[DFT (r2SCAN)] orthorhombic Eu2KLi4P4 in Immm: formation enthalpy = -0.96 eV atom⁻¹
[DFT (r2SCAN)] orthorhombic AlAuZr in Pnma: formation enthalpy = -0.69 eV atom⁻¹
[DFT (r2SCAN)] ZnSiAs2 in Pna21: formation enthalpy = -0.27 eV atom⁻¹ [measured: ZnSiAs2 (I-42d): formation enthalpy = -92.9 kJ/mol, or -0.241 eV/atom]
[DFT (r2SCAN)] CaY2SnC in P4/mmm: formation enthalpy = -0.69 eV atom⁻¹
[DFT (r2SCAN)] tetragonal HfPd2Zn in I4/mmm: formation enthalpy = -0.70 eV atom⁻¹
[r²SCAN+U+rVV10] Tl8Co3Cl14 in C2: formation enthalpy = -1.09 eV atom⁻¹
[r²SCAN+SOC] orthorhombic BaSi4Sr in C222_1 (remark: doubtful: it includes the strain energy of another functional's geometry): formation enthalpy = -0.43 eV atom⁻¹
[DFT (r2SCAN)] hexagonal Ga2Pt2Sn in P6_3/mmc: formation enthalpy = -0.64 eV atom⁻¹
[DFT (PBEsol)] trigonal BaNbO6Ta in P-3: formation enthalpy = -2.99 eV atom⁻¹
[r²SCAN+rVV10] orthorhombic LiNSeTi in Pmmn: formation enthalpy = -1.57 eV atom⁻¹
[DFT (LDA)] orthorhombic Pt4RbTl in Cmmm: formation enthalpy = 0.02 eV atom⁻¹
[DFT (r2SCAN)] tetragonal BrClEu2F2 in P4mm: formation enthalpy = -3.39 eV atom⁻¹
[DFT (PBEsol)] SmHg2Ga2 in I4/mmm: formation enthalpy = -0.42 eV atom⁻¹
[r²SCAN+U] Na3UF8 in I4/mmm: formation enthalpy = -3.43 eV atom⁻¹
[DFT (PBEsol)] C15 Al2Y: formation enthalpy = -0.55 eV atom⁻¹ [measured: formation enthalpy = -151 kJ/mol (298 K)]
[DFT (PBE)] cubic K3Se4V in I-43m: formation enthalpy = -1.03 eV atom⁻¹
[DFT (r2SCAN)] B3C3Sr clathrate: formation enthalpy = 0.03 eV atom⁻¹
[DFT (r2SCAN)] hexagonal NbP in P6_3/mmc: formation enthalpy = -1.03 eV atom⁻¹
[DFT (PBEsol)] hexagonal CNTaV in P-6m2: formation enthalpy = -0.76 eV atom⁻¹
[r²SCAN+D4] WAs2 in C2/m, no spin: formation enthalpy = -0.10 eV atom⁻¹
[r²SCAN+rVV10] RaPtBi in P-6m2: formation enthalpy = -0.77 eV atom⁻¹
[DFT (LDA)] BaMg2P2 in P-3m1: formation enthalpy = -1.00 eV atom⁻¹
[r²SCAN+D4] CdI2-type GeTe2: formation enthalpy = 0.09 eV atom⁻¹
[hybrid DFT (HSE06)] rhombohedral Cu3Rb3Sb2 in R-3m: formation enthalpy = -0.31 eV atom⁻¹
[DFT (r2SCAN)] tetragonal GeYZr in P4/nmm: formation enthalpy = -0.81 eV atom⁻¹
[DFT (r2SCAN)] trigonal BaSi2 in P-3m1: formation enthalpy = -0.42 eV atom⁻¹ [measured: BaSi2 (Pnma): formation enthalpy = -36.6 kcal/mol (298 K)]
[r²SCAN+D4] monoclinic H3IO3·H2O in P2_1: formation enthalpy = -0.78 eV atom⁻¹
[DFT (r2SCAN)] monoclinic PdRb4Sb2Zn in C2/m: formation enthalpy = -0.51 eV atom⁻¹
[DFT (r2SCAN)] tetragonal AgKMoS4 in I-4: formation enthalpy = -0.75 eV atom⁻¹
[DFT (r2SCAN)] hexagonal Hf3RuSn3Zr2 in P6_3/mcm: formation enthalpy = -0.52 eV atom⁻¹
[r²SCAN+rVV10] trigonal AlO9P3 in P-3c1: formation enthalpy = -2.58 eV atom⁻¹
[DFT (PBEsol)] triclinic Cl10In7K3 in P1: formation enthalpy = -1.13 eV atom⁻¹